Compound  Space group  Theory  Unit cell volume [Å³]  Number of formula units Z
Ge3SSeTe  Cm  MACE-MPA-0 (machine-learned potential)  292.1  2
LiFeAlH6  P63  GGA-PBEsol  129.6  2